{"formula": "monoclinic C5H12ClN", "sg": "P21/c", "xc": "r2SCAN+rVV10", "nearest neighbours (C–H) [Å]": 1.08, "nearest neighbours (C–N) [Å]": 1.28, "nearest neighbours (H–Cl) [Å]": 2.46}
{"formula": "monoclinic Li4CrMoO6", "sg": "C2", "xc": "r2SCAN+U", "nearest neighbours (Mo–O) [Å]": 1.91, "nearest neighbours (Cr–O) [Å]": 1.98, "nearest neighbours (Li–O) [Å]": 2.03}